PET-MAD, on structures that it relaxed and DFT didn't run on antiperovskite Ti3InN(100) (remark: on the Ti2N side of (100), O next to Ti, H to N and Ti) finished: barrier to splitting adsorbed H2O by a learned potential, which relaxed the structures = 0.32 eV, transition-state energy for splitting H2O by a learned potential, which relaxed the structures = -0.404 eV